At the r²SCAN+rVV10 shifted to the HSE06 gap level, triclinic C10H12I2N2 (space group P-1) shows a static refractive index n(0) of 1.91, an ion-clamped dielectric constant of 3.64, a refractive index n (λ = 589 nm) of 1.98, a Δn (long-wavelength limit) of 0.311, a birefringence (λ = 589 nm) of 0.368 and a V-number of 16.